DFT results

Compound, Space group, Theory, Magnetic moment [μB per atom]
SbTeSe4, "P2/m, no. 10", r²SCAN+D4, 0.00
Ru2FeGa, "Fm-3m, no. 225", r2SCAN, 0.00
Fe2RuRh5, Pbam, r2SCAN, 0.00
TiVMoSe5, "P21/m, no. 11", r²SCAN+rVV10, 0.00